DFT results

Compound  Space group  Theory  Static index of refraction (electronic only)  High-frequency dielectric constant ε_∞  RI at 589 nm  Δn (long-wavelength limit)  Optical anisotropy Δn (589 nm)  Abbe number
monoclinic CsBaNbO4  No. 11  r2SCAN+rVV10 shifted to the HSE06 gap  1.75  3.06  1.77  0.061  0.065  42